DFT results

Task: estimate the HSE06 result for trigonal PdIr2O6 (palladium iridium oxide) (P321).
Answer: computed band gap 1.05 eV